Computed values

3R-zirconium(II) chloride [R3m] | r2SCAN's bands fitted to HSE06's (with spin-orbit coupling) | E_g used (HSE06+SOC, < 0 for band overlap) 1.36 eV